{"formula": "Cu5Zn2Si", "sg": "I4/mmm, No. 139", "xc": "r²SCAN", "energy above the ground-state hull [meV per atom]": 27, "cohesive energy [eV/atom]": 3.46, "electronic DOS g(E_F) [per eV per atom]": 0.25, "γ_bare [mJ/(mol K²)]": 4.72, "density [g/cm3]": 8.22}
{"formula": "cryolite-type sodium hexafluorochromate(III) (Na3CrF6)", "xc": "r²SCAN+U", "vibrational entropy at 50 K [J/(mol K)]": 18, "vibrational entropy at 100 K [J/(mol K)]": 68, "vibrational entropy at 200 K [J/(mol K)]": 169, "vibrational entropy at 298 K [J/(mol K)]": 248, "vibrational entropy at 600 K [J/(mol K)]": 408, "vibrational entropy at 1000 K [J/(mol K)]": 532}